First-principles data

Compound, Symmetry, Case, Method, Remark, Surface formation energy [J m-2]
ZrTa2C3, I4/mmm, "(001) surface, 13.5 Å film", r2SCAN+rVV10, doubtful: it includes the strain energy of another functional's geometry, 2.1
ZrKS2F, Pnma, (010) facet, r2SCAN+rVV10, -, 0.3
Cu3SiSe4, I-42m, (110) surface, r²SCAN, -, 0.5
NaReO4, I41/a, "(001) surface, 8.7 Å film", r²SCAN, -, 0.2
RhSc3, Pnma, "(010) facet, 8.4 Å film", PET-OMAD-S (machine-learned potential), -, 1.2
CoPtNi2, I-4m2, "(100) surface, 7.2 Å film", HSE06, doubtful: it includes the strain energy of another functional's geometry, 1.7
Sn4In, P6/mmm, (0001) facet, PBEsol, -, 0.5
FeNi4, I4/m, (121) surface, r²SCAN, -, 2.1
LaCu2O4, I41/a, "(001) surface, ending in half a plane of Cu over 2 O", r²SCAN, -, 1.2
zirconium triselenide (ZrSe3), Cmcm, "(130) facet, terminated by Se over Se (out of ZrSe), Zr (out of ZrSe), Se and Se", r2SCAN+rVV10, -, 0.4
Cs5Rb10Cu15SbO40As9, Cm, (13-1) facet, r²SCAN, perhaps lowered by a distortion, 0.5
Sr2Ru2O7, Fd-3m, (210) surface, r²SCAN, -, 1.1
L21 GaFe2Ti, -, "(110) facet, 4.1 Å film", PBEsol, doubtful, 2.3
NiAg6F12, R-3, (21-31) facet, r²SCAN, -, 0.4
GaInO2, R-3m, "(10-10) facet, 4.3 Å film", r²SCAN, -, 1.1
AgLuS2, R-3m, (01-12) facet, r²SCAN, perhaps lowered by a distortion, 0.4
SnIn2Pd2Co4Sc3, Immm, (110) facet, r2SCAN+rVV10, -, 1.9
Al2TlKAs4S10, P1, (11-1) facet, r²SCAN, perhaps lowered by a distortion, 0.4
GaNb3Si5, P3121, (11-22) facet, r²SCAN, -, 2.3
CdMgGe2P4, I-4, (116) facet, r²SCAN, -, 0.8
InNiCoSb, P21, "(100) facet, 14.6 Å film", r²SCAN, -, 0.6
CdSb2, P-3m1, "(0001) facet, 5.5 Å film", LDA, doubtful: it includes the strain energy of another functional's geometry, 0.9
Ru2Ba3O9, R-3m, (01-12) facet, r²SCAN, -, 0.6
selenium dioxide (SeO2), P42/mbc, (401) facet, r²SCAN, perhaps lowered by a distortion, 0.3
LiMoOBr2F3, P-1, (-112) surface, r2SCAN+rVV10, perhaps lowered by a distortion, 0.1
Al4Sc2Be2O11, C2/c, (100) facet, r²SCAN, -, 1.5
GaCs3F6, R-3, "(11-20) facet, 13.4 Å film", PBEsol, -, 0.2
magnesium tetraboride (MgB4), Pnma, (001) facet, LDA, -, 2.7
Cu8YSr3O16, P-4, (102) facet, r²SCAN, -, 1.3
AlCu5, P-62m, (10-10) facet, r²SCAN, -, 1.8
Mn3Nb3C, I41md, (101) facet, r²SCAN, -, 2.3
VRb2F2Cl4, C2/m, "(110) facet, 22.4 Å film", PBEsol, -, 0.1